Simulation summary

At the r²SCAN+rVV10 level, Cs5SbO [Immm] shows an atomic volume of 41.6 Å3/atom.
According to r2SCAN, Ni$_{2}$Pd$_{6}$CuAu$_{3}$Al$_{6}$ [Cm] has a density of 10.24 g/cm^3, an energy above the convex hull of competing phases of 35 meV/atom, a cohesive energy of 4.48 eV/atom and an electronic DOS g(E$_{F}$) of 0.34 per eV per atom.
According to r2SCAN, Pd2Cu2AgAu2 [C2/m] has a shear modulus G of 36.5 GPa, an E of 102 GPa, a Poisson's coefficient ν of 0.39, a density of 13.3 g/cm^3, a bulk modulus of 155 GPa and a universal anisotropic index of 2.8.
At the r2SCAN level, Cs$_{2}$BaTe$_{2}$O$_{8}$ [Cm] shows a net spin moment of 0.00 μB/atom.
At the r²SCAN+rVV10 level, C$_{2}$H$_{8}$Cl$_{2}$N$_{4}$NiS$_{2}$ [Cc] shows an effective valence band density of states (300 K) of 2.9e+20 per cm³, an energy offset ΔE to the next same-spin valence band of 0.02 eV and a separation of the valence-band edges of the two spin channels of 0.28 eV.
At the r2SCAN level, Y2PtSe [R-3m] shows a resistivity × MFP, worst axis of 18.0 ×10⁻¹⁶ Ω m².
According to r2SCAN, YAu4Zn [C2/m] has an ε$_{2}$^inter(3 eV) of 8.6 and an ε$_{2}$^inter(5 eV) of 6.9.
At the r2SCAN level, LaNi$_{6}$Ge$_{4}$ [P$\bar{6}$m2] shows a theoretical bandgap of 0.00 eV.